Calculated properties

Ti3VSe6 in R-3, No. 148 was studied in r2SCAN meta-GGA, where its site-projected magnetic moment of V equals 2.13 Bohr magnetons. Within r2SCAN+rVV10, the Ta2Se (001)/CaWO4 (001) interface (remark: this method failed a lab check: work of separation) is found to have a work of separation of 0.30 J m-2. mullite-type YMn2O5 was studied in r2SCAN+U, where its thermal expansion coefficient along the a axis at 300 K equals 12.3 ×10⁻⁶ K⁻¹, its αb (300 K) equals 3.3 ×10⁻⁶ K⁻¹ and its c-axis CTE at 300 K equals 5.4 ×10⁻⁶ K⁻¹. Within r2SCAN+U, Ca3CeMn4O12 in Pm, No. 6 is found to have an atomic volume of 11 Å^3/atom. Within r2SCAN meta-GGA, La2Pt3Ga6 in P-62m, No. 189 is found to have a 5d-projected local density of states at the Fermi level per eV per lanthanum atom of 0.66, a 4f-projected local density of states at the Fermi level per eV per lanthanum atom of 0.088, a 5d-projected local density of states at the Fermi level per eV per platinum atom of 0.22, a 4s-projected local density of states at the Fermi level per eV per gallium atom of 0.052 and a 4p-projected local density of states at the Fermi level per eV per gallium atom of 0.40. Within HSE06 hybrid DFT, NiTi3S6 in R-3 is found to have a theoretical band-gap energy of 0.0 eV. In the lab, Ni0.3333TiS2 (alloy) shows a band gap of 0 eV (a metal, no gap). Within BEEF-vdW, Zn4Se3Te in R3m is found to have a lowest zone-center optical phonon frequency (negative if imaginary) of 36.61 cm-1. La2RuRh3 in P63/mmc, No. 194 was studied in r2SCAN meta-GGA (remark: metallic, and in good metals electrons carry most of the heat), where its B/G equals 3.44, its longitudinal acoustic velocity equals 4.45 km s⁻¹, its shear wave velocity equals 2.04 km s⁻¹, its average acoustic velocity equals 2.30 km s⁻¹, its TD equals 257 K and its theoretical minimum κL equals 0.67 W/m-K. Within HSE06 hybrid DFT, olivine FePO4 is found to have a theoretical smallest direct gap of 3.87 eV. NbCl4 in C2/m, No. 12 (at 300 K) was studied in r2SCAN+rVV10, where its frequency at 50% cumulative lattice thermal conductivity for 100 nm grains equals 59 cm-1 and its frequency at 90% cumulative lattice thermal conductivity for 100 nm grains equals 188 cm-1. NiRh2Pt9 in P4/mmm, No. 123 was studied in r2SCAN meta-GGA, where its minimum Ni–Pt interatomic distance equals 2.72 Å, its minimum Pt–Pt interatomic distance equals 2.72 Å and its minimum Rh–Pt interatomic distance equals 2.75 Å. The (101) surface of Ba2TeF2 in I4/mmm (ending in half a plane of Te over F) was studied in r2SCAN+rVV10, where its surface energy γ equals 0.7 J m-2.